Simulation summary

C<sub>20</sub>H<sub>14</sub>N<sub>2</sub>O<sub>2</sub> [#2], S<sub>O</sub> defect, 2i site at (0.41, 0.47, 0.73), in equilibrium with the host's decomposition products by r²SCAN+rVV10 with HSE06 band edges -> E<sub>f</sub>(q = 0, E<sub>F</sub> = E<sub>VBM</sub>) 0.49 eV
Pb<sub>2</sub>ZrTiO<sub>6</sub> [#160], Mo<sub>Pb</sub> defect, site 3a: 0 0 0 by r²SCAN with HSE06 band edges -> zero-phonon line for hole capture in charge state +2 1.95 eV, emission maximum assuming radiative hole capture by a center of charge +2 0.69 eV, full width at half maximum of the emission band at 300 K for hole capture at charge +2 0.68 eV
Zr<sub>2</sub>MnCoIr<sub>2</sub>Al<sub>2</sub> [#115] by r2SCAN -> real permittivity ε′ at 633 nm 12, ε<sub>2</sub> at 633 nm 14
YMgSi [#62] by r2SCAN -> volume 21.6 Å³ per atom
Sc<sub>2</sub>RhPdGa<sub>4</sub> [#38] by r2SCAN -> reflectivity (450 nm) 48 %, reflectivity (550 nm) 46 %, reflectivity (633 nm) 53 %, reflectivity (650 nm) 54 %
C<sub>10</sub>H<sub>22</sub>CoN<sub>4</sub>O<sub>16</sub>P<sub>4</sub> [#2] by r²SCAN+U+rVV10 -> N 2p PDOS per atom integrated over occupied states 3.2, centroid of the occupied N 2p PDOS (E<sub>VBM</sub> = 0) -6.26 eV, H 1s PDOS per atom integrated over occupied states 0.5, centroid of the occupied H 1s PDOS (E<sub>VBM</sub> = 0) -7.18 eV, Co 3d PDOS per atom integrated over occupied states 7.2, centroid of the occupied Co 3d PDOS (E<sub>VBM</sub> = 0) -2.05 eV
Ba3DyRu2O9 [P63/mmc] by r²SCAN and HSE06 -> high-frequency dielectric constant 5.59, ε<sub>ion</sub> 18.7, index of refraction (n) 2.36, refractive index anisotropy (Δn) 0.504, reflectance R (hν < E<sub>g</sub>) 0.164, electronic polarisability 31.6 Å³ per formula unit
C<sub>2</sub>H<sub>6</sub>KN<sub>4</sub>O<sub>4</sub>P [#43] by r²SCAN+rVV10 -> elastic modulus c<sub>44</sub> 9.2 GPa, elastic modulus c<sub>55</sub> 18.3 GPa, elastic modulus c<sub>66</sub> 23.8 GPa
Cs2Mg3S4 [Ibam] by r²SCAN + spin-orbit coupling -> electronic band gap at the r2SCAN+SOC level 4.02 eV
C<sub>14</sub>H<sub>6</sub>S<sub>4</sub> [#15] by r²SCAN+rVV10 -> splitting of the top two valence bands 0.00 eV
Ga<sub>2</sub>GeN [#194] by SCAN -> computed E<sub>gap</sub> 0.00 eV
Ca3Mg2Ni2As4 [P-3m1] by r2SCAN -> average QTAIM charge of Ca 1.44 e, average QTAIM charge of Mg 1.59 e, average QTAIM charge of Ni -0.27 e, average QTAIM charge of As -1.74 e
famatinite Cu<sub>3</sub>SbS<sub>4</sub> [#121] by r2SCAN -> resistivity–mean free path product along the worst axis 143 ×10⁻¹⁶ Ω m²
Gd<sub>5</sub>O<sub>4</sub>(SeO<sub>3</sub>)<sub>2</sub>Br<sub>3</sub> [#12] by r2SCAN -> average QTAIM charge of Gd 2.17 e, average QTAIM charge of Se 2.11 e, average QTAIM charge of Br -0.73 e, average QTAIM charge of O -1.29 e
half-Heusler TiNiSb, (111) surface, non-spin-polarized by LDA -> E<sub>surf</sub> 1.43 J m-2
BaMnF4 [I41/amd] by r²SCAN+U -> largest on-site spin moment (sphere-integrated) 4.07 Bohr magnetons [expt.: BaMnF4 (phase not stated): ordered moment 4.8 μB (for Mn, low-temperature antiferromagnetic phase, moment in ab plane 9 degrees from b)]